First-principles data

formula, space group, method, result
PtSnS3, Pnma, r²SCAN+rVV10, unit cell volume (20 atoms) 413.6 Å³
La3Pt3P2, Cmcm, DFT-PBEsol, unit cell volume (Z = 4) 701.1 Å³
ZnPbS2, P4mm, rev-vdW-DF2, unit cell volume (Z = 1) 90.70 Å³
tricalcium diarsenide, R-3c, DFT-r2SCAN, "unit cell volume (hexagonal axes, 30 atoms) 932.7 Å³"